First-principles data

Compound, Space group, Theory, "Phonon mean free path at 50% cumulative lattice thermal conductivity at room temperature (BTE, HSE06) [nm]", Four-phonon scattering rate normalized to the total rate for heat-carrying phonons at room temperature (BTE at the HSE06 level) [%]
mercury sulfide (HgS), "P6₃mc, No. 186", DFT-HSE06, 47.9, 43.1